DFT results

Cs2Th3Te6 (C2/m) by r2SCAN+rVV10 -> total spin moment 0.00 μB/formula unit
ScOs3B4 (Pmmn) by r2SCAN meta-GGA -> total spin moment 0.00 μB/formula unit
CdCoO2 (P-4m2) by HSEsol (remark: not the ground state) -> total spin moment 3.01 μB/formula unit
Tl2B3N3S (P321) by r2SCAN+rVV10 -> total spin moment 0.00 μB/formula unit